Mg8In2Bi (C2/m) was studied in r2SCAN, where its unscreened free-carrier plasma energy ħω_p equals 6.14 eV, its minimum principal-axis bare plasma energy ħω_p,min equals 5.92 eV, its position of the lowest plasmon resonance equals 11.51 eV, its LSPR quality factor −ε′/ε″ (λ = 633 nm) equals 1.2, its solar absorptance αs (opaque) equals 18 % and its light transmittance τv of a 10 nm layer equals 17 %.
CeCm4N5 (R-3m, no. 166) was studied in r2SCAN, where its closest curium–nitrogen separation equals 2.50 Å and its shortest Ce–N distance equals 2.51 Å.